DFT results

MgSiP2 (space group Pna2_1, no. 33) by r2SCAN meta-GGA (remark: signs depend on the cell's orientation) -> lattice-mediated part of the Pockels coefficient r33 0.56 pm/V, lattice-mediated part of the Pockels coefficient r42 0.02 pm/V, lattice-mediated part of the Pockels coefficient r23 -0.16 pm/V, lattice-mediated part of the Pockels coefficient r51 -0.15 pm/V, lattice-mediated part of the Pockels coefficient r13 -0.23 pm/V
intermetallic Ta3Cr8In (space group P3m1, no. 156) by r2SCAN meta-GGA -> CIE L* 82, redness (a*) 0.00, yellowness (b*) -1, C*_ab 1
intermetallic La6RhPd5 (space group Immm, no. 71) by r2SCAN meta-GGA -> La-5d N(E_F) per eV per La atom 0.85, La-4f N(E_F) per eV per La atom 0.095, Rh-4d N(E_F) per eV per Rh atom 0.28, Pd-4d N(E_F) per eV per Pd atom 0.16
β-Mn2V2O7 by r2SCAN+U -> effective density of states for holes at T = 300 K 1.3e+20 per cm³, separation of the two highest valence bands in the VBM spin channel 0.19 eV, energy separation between the spin-up and spin-down valence-band maxima 1.80 eV
intermetallic TiNb2In (space group P4/mmm, no. 123) by r2SCAN meta-GGA -> heat of formation -0.12 eV/atom
rhombohedral Bi2Te3(0001) surface (space group R-3m, no. 166) by band alignment in G0W0 (on r2SCAN's bands) -> IP (G0W0, most stable surface) 5.70 eV, E_vac − E_CBM (G_0W_0) 4.81 eV [experiment: Bi2Te3 (R-3m): surface ionisation energy = 5.3 eV (photoemission threshold), surface electron affinity = 5.2 eV]
intermetallic Nb2Ni3Al (space group P6_3/mmc, no. 194) by r2SCAN meta-GGA (remark: metallic, and in good metals electrons carry most of the heat) -> bulk/shear modulus ratio 2.06, speed of longitudinal sound waves 6.35 km/s, transverse sound velocity 3.44 km/s, average elastic wave velocity v_m 3.84 km/s, Debye temperature (Θ_D) 482 K, minimal lattice thermal conductivity (k_min) 1.3 W m-1 K-1
intermetallic Ti3TaIr12 (space group P4/mmm, no. 123) by r2SCAN meta-GGA -> bare conduction-electron plasma energy E_p 5.52 eV, lowest principal unscreened plasma frequency 5.27 eV, solar absorptance α_s (opaque) 39 %, visible transmittance T_vis at a film thickness of 10 nm 9 %, spectral width of the indefinite-permittivity range 0.00 eV, average interband contribution to Im(ε) in the 800–2500 nm range 30
ThMo6Se2S6 (space group R-3) by r2SCAN meta-GGA -> heat of formation -1.01 eV/atom
ordered Mg0.125Zn0.875O (space group C2, no. 5), neutral missing oxygen atom (v(O)) (site 2 of 4), 32-atom cell, from the pure elements by SevenNet-l3i5 (machine-learned potential) -> defect formation energy 3.96 eV
Ba2GeTe2F2 (space group P-4m2) by r2SCAN+rVV10 -> 5p-projected electron count per Ba site in the occupied bands 6.0, normalized first moment of the occupied Ba 5p projected density of states about the VBM -13.19 eV, 4s-projected electron count per Ge site in the occupied bands 1.9, normalized first moment of the occupied Ge 4s projected density of states about the VBM -7.11 eV, 4p-projected electron count per Ge site in the occupied bands 2.0, normalized first moment of the occupied Ge 4p projected density of states about the VBM -3.39 eV
Ir2InGa (space group P4/mmm) by r2SCAN meta-GGA -> average interband contribution to Im(ε) in the 800–2500 nm range 16
BaSrMgSbAs (space group Cmc2_1, no. 36) by r2SCAN+rVV10 -> bulk modulus K 37 GPa
AlN (space group F-43m), at 8 GPa by HSE06+BSE -> index of refraction n at a wavelength of 589 nm accounting for electron-hole attraction 2.247 [experiment: AlN (P63mc) at ambient pressure: refractive index = 2.15 (infrared)]
EuGe2O5 (space group C2/c, no. 15) by r2SCAN meta-GGA -> 5d-projected electron count per Eu site in the occupied bands 0.8, mean energy of the filled europium 5d states measured from the Fermi level -6.49 eV, 4f-projected electron count per Eu site in the occupied bands 6.8, mean energy of the filled europium 4f states measured from the Fermi level -0.23 eV, 4s-projected electron count per Ge site in the occupied bands 0.6, mean energy of the filled germanium 4s states measured from the Fermi level -11.29 eV
NdFe2Ge2 (neodymium iron germanide) (space group I4/mmm, no. 139) by r2SCAN meta-GGA -> NN Fe–Ge separation 2.47 Å, NN Nd–Ge separation 3.11 Å